Simulation summary

We ran SevenNet-l3i5 (machine-learned potential) on Al5NbRhRu5 (space group I-4m2, no. 119) and found that its cell volume V is 338.3 Å³ and its number of atoms in the cell is 24.

When ordered Cs2AgP0.5As0.5 (space group Amm2, no. 38) is calculated with HSE06, the cell volume V (16 atoms) is 587.5 Å³.

We ran PBEsol on LaMg2Pd (space group Cmcm, no. 63) and found that its cell volume V (Z = 4) is 368.5 Å³.

We ran r²SCAN on TcAgF6 (space group R-3) and found that its cell volume V (hexagonal axes, 24 atoms) is 340.7 Å³ and its volume per atom is 14.20 Å³.

When SiO2 (silicon dioxide) (space group C2/c, no. 15) is calculated with rigid-ion Morse (force field) (remark: doubtful: it relaxed to a cell whose proportions differ from the given one's by over 8%), the cell volume V is 318.5 Å³ and the number of formula units Z is 8.

When V (vanadium) (space group Im-3m, no. 229) is calculated with PBE, the cell volume V (2 atoms) is 26.92 Å³ and the volume per atom is 13.46 Å³.

We ran optB86b-vdW on Mo3SClF23 (space group P1) and found that its cell volume V (Z = 1) is 422.0 Å³.

We ran MACE-MPA-0 (machine-learned potential) on GeO12Si2SnSr4 (space group P1, no. 1) and found that its cell volume V is 313.4 Å³ and its number of formula units Z is 1.